First-principles data

tetragonal Y₂Ru₅Ga₉ (space group No. 139) by r2SCAN → bare conduction-electron plasma energy E_p 2.36 eV, unscreened plasma energy (minimum over polarisation directions) 2.17 eV, lowest plasmon energy ħω_pl 17.20 eV, solar absorptance of an opaque sample 50 %, T_lum (film thickness 10 nm) 23 %, spectral width of the hyperbolic regime 0.00 eV
cubic CaNi₄Cu (space group No. 216) by r2SCAN → bare conduction-electron plasma energy E_p 3.56 eV, lowest plasmon energy ħω_pl 9.55 eV, Q_LSP (−ε′/ε″) at 633 nm 0.28, solar absorptance of an opaque sample 36 %, T_lum (film thickness 10 nm) 22 %, absorptive part ε_2 of the interband dielectric function averaged from 800 to 2500 nm 47